DFT results

LaRh₂SnSb (P4/nmm, No. 129), Mössbauer signal from 119Sn nuclei
functional: DFT-r2SCAN
isomer shift against CaSnO3 or SnO2 (Sn): 1.62 mm/s
quadrupole splitting (Sn): 0.84 mm/s
field gradient Vzz (Sn): -10.1 ×10²¹ V/m²
field gradient's asymmetry (Sn): 0.00

Pt₆CdSn (P4/mmm, No. 123), Mössbauer signal from 119Sn nuclei
functional: DFT-r2SCAN
isomer shift against CaSnO3 or SnO2 (Sn): 1.43 mm/s
quadrupole splitting (Sn): -0.02 mm/s

LaAgSn (P6₃mc, No. 186), Mössbauer signal from 119Sn nuclei
functional: DFT-r2SCAN
isomer shift against CaSnO3 or SnO2 (Sn): 1.82 mm/s
quadrupole splitting (Sn): -0.26 mm/s
field gradient Vzz (Sn): 3.09 ×10²¹ V/m²
field gradient's asymmetry (Sn): 0.00

ZrSn₂Se₄ (Pbam, No. 55), Mössbauer signal from 119Sn nuclei
functional: r²SCAN+rVV10
isomer shift against CaSnO3 or SnO2 (Sn): 3.36 mm/s
quadrupole splitting (Sn): 0.72 mm/s
field gradient Vzz (Sn): -8.51 ×10²¹ V/m²
field gradient's asymmetry (Sn): 0.32

Sr3Sn2MoO9 (C2/m), 119Sn Mössbauer spectrum
functional: DFT-r2SCAN
isomer shift against CaSnO3 or SnO2 (Sn): -0.02 mm/s
quadrupole splitting (Sn): 0.30 mm/s
field gradient Vzz (Sn): -3.65 ×10²¹ V/m²
field gradient's asymmetry (Sn): 0.12

SnV₄Te₈ (F4̄3m, No. 216), Mössbauer signal from 119Sn nuclei
functional: r²SCAN+rVV10
isomer shift against CaSnO3 or SnO2 (Sn): 2.14 mm/s

Y₃Rh₉Sn₃P₂ (P6̄2m, No. 189), Mössbauer signal from 119Sn nuclei
functional: DFT-r2SCAN
isomer shift against CaSnO3 or SnO2 (Sn): 1.45 mm/s
quadrupole splitting (Sn): -0.17 mm/s
field gradient Vzz (Sn): 1.96 ×10²¹ V/m²
field gradient's asymmetry (Sn): 0.53

Y₁₂SnSi₄S₂₈ (P1, No. 1), Mössbauer signal from 119Sn nuclei
functional: DFT-r2SCAN
isomer shift against CaSnO3 or SnO2 (Sn): 1.05 mm/s
quadrupole splitting (Sn): -0.15 mm/s
field gradient Vzz (Sn): 1.76 ×10²¹ V/m²
field gradient's asymmetry (Sn): 0.39

MgIn2SnBr6 (R3), 119Sn Mössbauer spectrum
functional: r²SCAN+rVV10
isomer shift against CaSnO3 or SnO2 (Sn): 4.25 mm/s
quadrupole splitting (Sn): -0.14 mm/s
field gradient Vzz (Sn): 1.73 ×10²¹ V/m²
field gradient's asymmetry (Sn): 0.00

KBiSnCl₆ (P4₂nm, No. 102), Mössbauer signal from 119Sn nuclei
functional: r²SCAN+rVV10
isomer shift against CaSnO3 or SnO2 (Sn): 4.33 mm/s
quadrupole splitting (Sn): 0.18 mm/s
field gradient Vzz (Sn): -2.17 ×10²¹ V/m²
field gradient's asymmetry (Sn): 0.04

Ca₅Ga₂Al₃Sn (P6̄m2, No. 187), Mössbauer signal from 119Sn nuclei
functional: DFT-r2SCAN
isomer shift against CaSnO3 or SnO2 (Sn): 1.90 mm/s
quadrupole splitting (Sn): -0.19 mm/s
field gradient Vzz (Sn): 2.27 ×10²¹ V/m²
field gradient's asymmetry (Sn): 0.00

ZrSnSe3S (Pmn21), 119Sn Mössbauer spectrum
functional: r²SCAN+rVV10
isomer shift against CaSnO3 or SnO2 (Sn): 1.41 mm/s
quadrupole splitting (Sn): -0.56 mm/s
field gradient Vzz (Sn): 6.77 ×10²¹ V/m²
field gradient's asymmetry (Sn): 0.02